Calculated properties

With DFT-HSE06, we obtain for the N interstitial (N(i)) in tungstenite (WS2) [P63/mmc] a transition level above valence band (0/-1) of 0.76 eV and a transition level below conduction band (0/-1) of 0.82 eV. Calculations on a substitutional I impurity at the Se site (I(Se)) in rubidium selenide (Rb2Se2) [P-62m] (Wyckoff site 4h, x = 1/3, y = 2/3, z = 0.2) with r²SCAN+rVV10 with HSE06 band edges (remark: further charges may be stable) yield a transition level above valence band (0/-1) of 1.07 eV and a transition level below conduction band (0/-1) of 0.80 eV. Calculations on interstitial H in MgHg2Se3 [Imm2] with DFT-HSE06 yield a transition level above valence band (+1/0) of 0.97 eV and a transition level below conduction band (+1/0) of 0.00 eV. Calculations on the Sn–vacancy pair (Sn(C)–V(C)) in C [Fd-3m] with DFT-HSE06 yield a transition level above valence band (-1/-2) of 3.10 eV and a transition level below conduction band (-1/-2) of 2.20 eV. Calculations on a substitutional Mg impurity at the Tm site (Mg(Tm)) in Tm3B5O12 [Pmna] (Wyckoff 8i, at 0.14 -0.0 0.31 in direct coordinates) with r²SCAN with HSE06 band edges (remark: further charges may be stable; 4f levels left out) yield a transition level above valence band (0/-1) of 1.43 eV and a transition level below conduction band (0/-1) of 5.74 eV. With DFT-HSE06, we obtain for the H interstitial (H(i)) in magnesium molybdenum nitride (MgMoN2) [P63/mmc] (remark: further charges may be stable) a transition level above valence band (+1/0) of 0.93 eV and a transition level below conduction band (+1/0) of 0.31 eV. With r²SCAN with HSE06 band edges, we obtain for a substitutional F impurity at the O site (F(O)) in calcium lanthanum niobium oxide (Ca2LaNbO6) [Pc] (Wyck. 2a, frac. coords. 0.97 0.47 0.81) (remark: further charges may be stable) a transition level above valence band (+1/0) of 4.22 eV. Calculations on Ag vacancy in Ag2Al2Se3S [C2] with DD-RSH-CAM yield a transition level above valence band (0/-1) of 0.25 eV and a transition level below conduction band (0/-1) of 2.87 eV. Calculations on the C interstitial (C(i)) in amorphous O66.67Hf33.33 (site-averaged) with DFT-r2SCAN (remark: the same calculation in HSE06 failed its lab check; a learned potential made the glass) yield a transition level above valence band (+4/+3) of 2.89 eV, a transition level above valence band (+3/+2) of 1.20 eV, a transition level above valence band (+2/+1) of 2.91 eV, a transition level above valence band (+1/0) of 2.89 eV, a transition level above valence band (0/-1) of 2.86 eV and a transition level above valence band (-1/-2) of 2.71 eV. Calculations on Te on Ge's site in BaGeTeO6 [P312] with DFT-HSE06 (remark: further charges may be stable) yield a transition level above valence band (+2/0) of 3.10 eV and a transition level below conduction band (+2/0) of 1.93 eV. Calculations on interstitial H in Na3AsS3 [P213] with DD-RSH-CAM yield a transition level above valence band (+1/0) of 2.30 eV, a transition level below conduction band (+1/0) of 2.04 eV, a transition level above valence band (0/-1) of 2.57 eV and a transition level below conduction band (0/-1) of 1.78 eV. With DFT-HSE06, we obtain for Co on Zn's site in Ba3ZnNb2O9 [P-3m1] a transition level above valence band (+3/+2) of 0.44 eV, a transition level below conduction band (+3/+2) of 3.91 eV, a transition level above valence band (+2/+1) of 0.63 eV, a transition level below conduction band (+2/+1) of 3.72 eV, a transition level above valence band (+1/0) of 1.52 eV and a transition level below conduction band (+1/0) of 2.83 eV. Calculations on a Se antisite on the Ga site (Se(Ga)) in Ga2SiSe [I-42d] with DFT-HSE06 yield a transition level above valence band (+1/0) of 0.18 eV, a transition level below conduction band (+1/0) of 1.57 eV, a transition level above valence band (0/-1) of 0.51 eV and a transition level below conduction band (0/-1) of 1.25 eV. Calculations on a substitutional Al impurity at the Ti site (Al(Ti)) in titanium tin oxide (TiSn7O16) [Immm] with r²SCAN with HSE06 band edges (remark: further charges may be stable) yield a transition level above valence band (0/-1) of 0.94 eV and a transition level below conduction band (0/-1) of 2.45 eV. Calculations on F on Se's site in Cd2OSe [I-42d] with r²SCAN with HSE06 band edges (remark: Its formation energy is below zero at every Fermi level, so either the crystal takes up this defect in bulk, or a competing phase that would limit it isn't listed) yield a transition level above valence band (+1/0) of 0.83 eV and a transition level below conduction band (+1/0) of 0.01 eV. With DFT-r2SCAN, we obtain for the Cu interstitial (Cu(i)) in amorphous O60Sc40 (site-averaged) (remark: the same calculation in HSE06 failed its lab check; a learned potential made the glass) a transition level above valence band (+2/+1) of 1.47 eV, a transition level above valence band (+1/0) of 3.66 eV, a transition level above valence band (0/-1) of 3.17 eV and a transition level above valence band (+1/-1) of 3.42 eV. With DFT-HSE06, we obtain for a substitutional Ni impurity at the Si site (Ni(Si)) in amorphous O66.67Si33.33 (site-averaged) (remark: this method failed its lab check; a learned potential made the glass; HSE06 spreads holes too much in silica) a transition level above valence band (0/-1) of 2.07 eV, a transition level below conduction band (0/-1) of 5.42 eV, a transition level above valence band (-1/-2) of 5.33 eV and a transition level below conduction band (-1/-2) of 2.16 eV. Calculations on a N–H defect pair (N(O)–H(i)) in sinoite (Si2N2O) with DFT-HSE06 yield a transition level above valence band (+1/0) of 0.03 eV, a transition level below conduction band (+1/0) of 6.58 eV, a transition level above valence band (0/-2) of 5.52 eV and a transition level below conduction band (0/-2) of 1.08 eV. With DFT-HSE06, we obtain for the Ti interstitial (Ti(i)) in amorphous N57.14Si42.86 (site-averaged) (remark: this method failed its lab check in oxides; a learned potential made the glass) a transition level above valence band (+3/+1) of 1.59 eV, a transition level below conduction band (+3/+1) of 2.62 eV, a transition level above valence band (+2/0) of 2.25 eV and a transition level below conduction band (+2/0) of 1.96 eV. Calculations on a substitutional P impurity at the Si site (P(Si)) in orthorhombic Cu2ZnSiSe4 with r²SCAN with HSE06 band edges yield a transition level above valence band (+1/0) of 0.85 eV, a transition level below conduction band (+1/0) of 0.83 eV, a transition level above valence band (0/-1) of 1.23 eV and a transition level below conduction band (0/-1) of 0.45 eV. Calculations on Li on Zn's site in wurtzite ZnS [P63mc] with DD-RSH-CAM (remark: further charges may be stable) yield a transition level above valence band (+1/-1) of 0.47 eV and a transition level below conduction band (+1/-1) of 3.68 eV. Calculations on a substitutional Eu impurity at the Zn site (Eu(Zn)) in Zn2SiO4-III with DFT-HSE06 yield a transition level above valence band (+1/0) of 3.21 eV and a transition level below conduction band (+1/0) of 1.49 eV. With r²SCAN with HSE06 band edges, we obtain for a substitutional Sc impurity at the Zr site (Sc(Zr)) in zirconium oxide (ZrO2) [Pca21] (remark: further charges may be stable) a transition level above valence band (+1/-1) of 0.94 eV and a transition level below conduction band (+1/-1) of 4.56 eV. Calculations on an O vacancy (V(O)) in KNd(SO4)2·H2O [P21/c] with DFT-HSE06 (remark: 4f levels left out) yield a transition level above valence band (0/-2) of 5.63 eV and a transition level below conduction band (0/-2) of 1.90 eV. Calculations on an O vacancy (V(O)) in bismuth oxide (Bi2O3) [P21/c] (crystallographic site 4e, x/a = 0.22, y/b = 0.56, z/c = 0.57) with r²SCAN with HSE06 band edges yield a transition level above valence band (+2/0) of 2.11 eV, a transition level below conduction band (+2/0) of 1.23 eV, a transition level above valence band (0/-2) of 2.54 eV and a transition level below conduction band (0/-2) of 0.79 eV. With r²SCAN with HSE06 band edges, we obtain for a substitutional N impurity at the Sb site (N(Sb)) in titanium nickel gallium antimonide (Ti2Ni2GaSb) [I-42d] (remark: further charges may be stable) a transition level above valence band (0/-1) of 0.51 eV and a transition level below conduction band (0/-1) of 0.20 eV. Calculations on a substitutional Sn impurity at the Si site (Sn(Si)) in amorphous O63.64La18.18Si18.18 (site-averaged) with DFT-r2SCAN (remark: the same calculation in HSE06 failed its lab check; a learned potential made the glass) yield a transition level above valence band (+1/0) of 0.29 eV, a transition level above valence band (0/-1) of 3.06 eV, a transition level above valence band (-1/-2) of 2.18 eV and a transition level above valence band (0/-2) of 2.62 eV. With DFT-HSE06, we obtain for a N vacancy (V(N)) in ZrNBr [R-3m] (remark: further charges may be stable) a transition level above valence band (+3/+2) of 0.45 eV, a transition level below conduction band (+3/+2) of 1.92 eV, a transition level above valence band (+2/+1) of 0.85 eV and a transition level below conduction band (+2/+1) of 1.52 eV. Calculations on a substitutional Fe impurity at the Ca site (Fe(Ca)) in orthorhombic CaH2 with r²SCAN with HSE06 band edges (remark: further charges may be stable) yield a transition level above valence band (0/-1) of 2.89 eV and a transition level below conduction band (0/-1) of 1.17 eV. Calculations on a substitutional Mg impurity at the Al site (Mg(Al)) in ordered Ga0.2Al0.8P [Imm2] (Wyckoff position 4d (0, 0.2, 0.0)) with DFT-HSE06 yield a transition level above valence band (0/-1) of 0.07 eV and a transition level below conduction band (0/-1) of 2.20 eV. With r²SCAN with HSE06 band edges, we obtain for Zn on Ga's site in alpha-Ga2O3 [R-3c] a transition level above valence band (0/-1) of 1.44 eV and a transition level below conduction band (0/-1) of 3.18 eV. Experiment gives Ga2O3 (β, C2/m) a defect level above the valence band of 0.79 eV (film, for Zn, deep acceptor, Zn on Ga site, Mg-Zn co-doped, optical absorption). Calculations on a substitutional P impurity at the Se site (P(Se)) in Te2Se [P63mc] with r²SCAN+rVV10 with HSE06 band edges yield a transition level above valence band (+1/-1) of 0.18 eV and a transition level below conduction band (+1/-1) of 0.62 eV.